* (NH4)2B12H12 (space group Fm-3, No. 202): r2SCAN+rVV10 (remark: has imaginary modes; without LO-TO splitting) top zone-centre optical mode 3405 cm^-1
* BaTiMnP2O (space group Pmmm, No. 47), fixed BaTiMnAs2O cell: r²SCAN (remark: without LO-TO splitting) top zone-centre optical mode 456 cm^-1